First-principles data

Na3PtH4 in Cmcm; HSE06; calculated band gap including spin-orbit coupling 0.00 eV